DFT results

Within PBE-D4, Mg-MOF-74 with Ni substituted at 1 of the six metal sites and N on the linker rings is found to have a magnitude of the PH3 adsorption energy of 95.8 kJ/mol, a ρ_calc of 0.988 g/cm^3, a largest cavity diameter of 11.2 Å and a limiting pore aperture of 10 Å.
Within PBE-D4, Mg-MOF-74 with Cd substituted at 3 of the six metal sites and F on the linker rings is found to have a magnitude of the PH3 adsorption energy of 82.3 kJ/mol, a ρ_calc of 1.30 g/cm^3, a largest cavity diameter of 11.8 Å and a limiting pore aperture of 10 Å.